DFT results

We ran r2SCAN+rVV10 on CsAuTe (Pmma) and found that its entropy of lattice vibrations at 50 K is 47.7 J/(mol K), its entropy of lattice vibrations at 100 K is 89.4 J/(mol K), its entropy of lattice vibrations at 200 K is 138.0 J/(mol K), its entropy of lattice vibrations at 298 K is 167.1 J/(mol K), its entropy of lattice vibrations at 600 K is 219.0 J/(mol K) and its entropy of lattice vibrations at 1000 K is 257.1 J/(mol K).
When Ti$_4$NbRu$_3$ (Pmmm) is calculated with DFT (r2SCAN), the E$_{hull}$ is 62 meV atom⁻¹, the E$_{coh}$ is 6.08 eV per atom, the total DOS at the Fermi energy is 0.72 per eV per atom, the Sommerfeld constant without mass enhancement is 13.60 mJ/(mol K²) and the density is 8.10 g/cm³.